DFT results

crystal & space group & theory & remark & magnetic moment per atom [Bohr magnetons per atom] \\
\hline
In2HfO5 & P-1 & r2SCAN & - & 0.00 \\
Cu7GaCr6O14 & R-3 & r2SCAN+U & the magnetic order is undecided & 0.00 \\
V₂MgO₄ & P1, no. 1 & r2SCAN+U & - & 0.14 \\
TiCeO₃Br & C2/m, no. 12 & r2SCAN+U & - & 0.17 \\